First-principles data

Task: estimate the a model fitted to full electron-phonon transport (PBEsol, on bands fitted to HSE06's) result for orthorhombic Sc2TeSe2 (Immm, no. 71).
Answer: maximum n-type power factor (direction-averaged, from a model fitted to full matrix elements) 12 μW/(cm K²)

Q: What does a model fitted to full electron-phonon transport (PBEsol, on bands fitted to HSE06's) give for Cd4OS3 (P-43m)?
A: The maximum n-type power factor (direction-averaged, from a model fitted to full matrix elements) is 5.2 μW/(cm K²).